Crystal; Symmetry; Theory; Result
BaSr2Mn2Si4O14; C2; MACE-MPA-0 (machine-learned potential); "cell volume V 612.7 Å³; number of formula units Z 2"
ordered Zr0.6Ti0.4Se2; C2/m; rev-vdW-DF2; cell volume V (30 atoms) 711.8 Å³
CaTi2Se5; C2; HSE06; "cell volume V 1198 Å³; number of formula units Z 6; volume per atom 24.95 Å³"
BaSr2Te3; C2/c; MACE-MPA-0 (machine-learned potential); "cell volume V 960.3 Å³; number of atoms in the cell 24"